Computed values

α-Bi2Se3 by GFN1-xTB (tight binding) -> conventional cell volume (hexagonal axes, 15 atoms) 385.4 Å³
HfNbReRu in F-43m by r2SCAN meta-GGA -> unit cell volume (16 atoms) 264.5 Å³
scheelite SrWO4 in I41/a by PET-OMAD-S (machine-learned potential) -> volume of the conventional unit cell (Z = 4) 346.1 Å³
RhIrIn2 in Fm-3m by r2SCAN meta-GGA -> volume of the conventional unit cell 265.8 Å³, number of formula units Z 4
HfTa2NbN4 in Cmmm by PET-MAD-S 1.6 (machine-learned potential) -> unit cell volume 174.4 Å³, number of atoms in the cell 16
TaSbO4 in Pnna by r2SCAN meta-GGA -> volume of the conventional unit cell 328.6 Å³, number of atoms in the cell 24
Rb2N2O3S3 in Pm by revPBE -> volume of the unit cell (Z = 1) 247.7 Å³
SrZn2TeO6 in R-3 by HSE06 hybrid DFT -> unit cell volume (hexagonal axes, Z = 3) 412.9 Å³
TaCuIrAl in Pmmm by DFT (PBEsol) -> cell volume (4 atoms) 58.24 Å³
Tb5O4I3Cl4 in P3 by r2SCAN+rVV10 -> conventional cell volume 841.0 Å³, number of atoms in the cell 32
Be4PoSe3 in Pmn2_1 by r2SCAN+rVV10 -> unit-cell volume (16 atoms) 302.6 Å³
VOCl in Pmmn by rVV10 -> conventional cell volume (Z = 2) 98.64 Å³
LuOBr in P4/nmm by rVV10 -> unit cell volume 120.0 Å³, number of atoms in the cell 6, volume per atom 20.01 Å³
PdTeBr in P4_2/mmc by r2SCAN+rVV10 -> unit cell volume (Z = 4) 319.1 Å³
La5RuTe2 in Pbam by r2SCAN+rVV10 -> cell volume V 490.2 Å³, number of atoms in the cell 16, volume per atom 30.64 Å³
La4BiNTe in Cmcm by r2SCAN+rVV10 -> conventional cell volume 823.5 Å³, number of formula units Z 4
As2SiO5 in Cmc2_1 by DFT (PBEsol) (remark: doubtful) -> volume of the unit cell 440.0 Å³, number of formula units Z 4
Ti3CN2 in C2/m by r2SCAN meta-GGA -> unit cell volume (Z = 4) 232.6 Å³
VFe3 in Pm-3m by r2SCAN meta-GGA (remark: doubtful) -> unit cell volume (Z = 1) 47.95 Å³
Zr(SCN)2S in P-1 by r2SCAN+rVV10 -> volume of the unit cell (16 atoms) 337.9 Å³
Zr2N in Pnnm by PET-MAD-S 1.6 (machine-learned potential) -> cell volume V (Z = 2) 96.92 Å³, volume per atom 16.15 Å³
ScInN2 in C2/m by DFT (PBEsol) -> volume of the unit cell (24 atoms) 283.9 Å³, volume per atom 11.83 Å³
Ca2Pb3Sb3 in P-4m2 by PET-OMat-S (machine-learned potential) -> unit cell volume 235.5 Å³, number of formula units Z 1, volume per atom 29.43 Å³
hcp Ni by EAM (force field) -> conventional cell volume (2 atoms) 21.78 Å³
BaMn2S3 in Cmcm by DFT (PBE) -> cell volume (24 atoms) 546.5 Å³, volume per atom 22.77 Å³
SiO2 in P6_322 by BKS (force field) -> conventional cell volume 202.8 Å³, number of formula units Z 4
GeGa2Te4 in I-4m2 by SevenNet-l3i5 (machine-learned potential) -> unit cell volume (14 atoms) 395.1 Å³
LiRhPdZn in F-43m by SCAN+rVV10 -> cell volume V 205.6 Å³, number of atoms in the cell 16, volume per atom 12.85 Å³
Rb2InScS4 in P2/m by r2SCAN meta-GGA -> unit cell volume (Z = 1) 199.7 Å³
Al2B2N3P in P3m1 by r2SCAN+D3(BJ) -> unit cell volume 92.49 Å³, number of formula units Z 1
geikielite (MgTiO3) in R-3 by HSE06 hybrid DFT -> conventional cell volume (hexagonal axes) 305.4 Å³, number of atoms in the cell 30, volume per atom 10.18 Å³
Mg2Ag3In3 in P-6m2 by DFT (PBE) -> unit-cell volume (Z = 1) 166.5 Å³